Simulation summary

With PET-OMat-S (machine-learned potential), we obtain for W2Mo (Fmmm, #69) a cell volume of 192.6 Å³ and a number of formula units Z of 4.
With r2SCAN, we obtain for In2SbAs (P-4m2, #115) a cell volume of 127.2 Å³, a number of atoms in the cell of 4 and a volume per atom of 31.80 Å³.
Calculations on TlSbO3 (I213, #199) with r2SCAN+rVV10 yield a cell volume of 626.0 Å³ and a number of atoms in the cell of 40.
With HSE06, we obtain for BaCuSn (P4/nmm, #129) a cell volume of 175.6 Å³ and a number of atoms in the cell of 6.